Formula, Space group, Case, Method, Remark, Result
LaAg3Sn2, "C2/m, No. 12", -, r²SCAN, -, interband part of Im ε(ω) at a photon energy of 0.5 eV 44; interband part of Im ε(ω) at a photon energy of 0.75 eV 32; interband part of Im ε(ω) at a photon energy of 1 eV 25; interband part of Im ε(ω) at a photon energy of 1.25 eV 24; interband part of Im ε(ω) at a photon energy of 1.5 eV 24; interband part of Im ε(ω) at a photon energy of 2 eV 23
Mg3B2, R-3m, spin-orbit: if heavy, anisotropic Eliashberg theory in r²SCAN, -, r2SCAN superconducting critical temperature from the anisotropic Eliashberg equations with any spin–orbit coupling (SOC) correction applied 14.1 K
ScRh3Si7, R-3c, dilute Co solute, r²SCAN, it replaces Rh, heat of solution ΔH_sol at the solubility limit 0.40 eV; relaxation volume ΔV_rel -6.5 Å³ per solute atom
ordered Rb0.375K0.625Br, "R-3m, No. 166", -, r²SCAN+rVV10, -, me* 0.39 m_0
AuCu/β-Ga2O3 (-201) interface, -, -, r²SCAN, -, areal energy density of the interface 1.46 J/m2
Ca3Fe2W2O12, "R3m, No. 160", -, r²SCAN+U shifted to the HSE06 gap, -, direct optical absorption onset E_onset at 1 μm⁻¹ 3.05 eV; calculated energy difference ΔE (absorption onset minus band gap) 0.08 eV; direct optical absorption onset E_onset at 10 μm⁻¹ 3.86 eV; direct contribution to the absorption coefficient at 589 nm 0.00 per μm; ideal solar cell efficiency for a 0.5 μm thick absorber with direct absorption only 3.1 %
SrZn2As2, "P-3m1, No. 164", -, r²SCAN, -, linear pressure coefficient of Eg 42.4 meV/GPa; calculated volume deformation potential of the band gap aV -2.61 eV; calculated direct-gap volume deformation potential aV -2.51 eV; K 61.6 GPa
EuNi2P2, "I4/mmm, No. 139", -, r²SCAN, -, C_abs/V of a small sphere in water (400–700 nm) 21 μm²/μm³; C_abs/V of a small sphere in water (700–1350 nm) 7.6 μm²/μm³
Y4ScTe5, "I4/mmm, No. 139", -, r²SCAN+rVV10, -, Drude plasma energy ħΩ_p 3.54 eV; rms band velocity at the Fermi level 5.56 ×10⁵ m/s; interconnect figure of merit ρλ 23.1 ×10⁻¹⁶ Ω m²; lowest plasma frequency ωp 1.29 eV; maximum Drude plasma frequency 4.23 eV; ρ × λ (best axis) 16.3 ×10⁻¹⁶ Ω m²
alpha-PdCl2, Pnnm, -, r²SCAN, -, total magnetic moment per atom 0.00 μB per atom
Ti6GaAl5, "P2/m, No. 10", -, r²SCAN, -, Drude plasma energy ħΩ_p 3.54 eV; rms band velocity at the Fermi level 3.71 ×10⁵ m/s; interconnect figure of merit ρλ 15.6 ×10⁻¹⁶ Ω m²; lowest plasma frequency ωp 3.36 eV; maximum Drude plasma frequency 3.76 eV; ρ × λ (best axis) 13.6 ×10⁻¹⁶ Ω m²
LaBiO4, "P21/c, No. 14", p-type carriers, r²SCAN + SOC, "The undoped crystal's own electrons and holes change the coefficient by 10 μV/K or more up to 10¹⁸ per cm³ at 900 K, and the second set's often at heavier doping and lower temperature too. Those values hang on the gap, and on giving electrons and holes the same relaxation time. r2SCAN usually makes a gap too narrow. HSE06 gives these bands a gap of 2.23 eV", "S (900 K, doping 1e+18 cm⁻³) 720 uV/K; S (900 K, doping 1e+19 cm⁻³) 612 uV/K; S (900 K, doping 1e+20 cm⁻³) 414 uV/K; S (900 K, doping 1e+21 cm⁻³) 220 uV/K"